Simulation summary

Q: What does BEEF-vdW give for cubic Sc₆SnGeN (#216)?
A: The volume of the unit cell is 699.6 Å³ and the number of atoms in the cell is 36.

Q: What does SevenNet-l3i5 (machine-learned potential) give for Zr2GeSiO8 (I-4)?
A: The unit cell volume is 252.0 Å³ and the number of atoms in the cell is 24.